BaNi$_2$Si in Pmmn, no. 59 by SevenNet-l3i5 (machine-learned potential) -> ΔE$_f$ -0.5 eV/atom
Ra$_6$NpO$_8$ in Fm-3m, no. 225 by r²SCAN+U -> ΔE$_f$ -2.8 eV/atom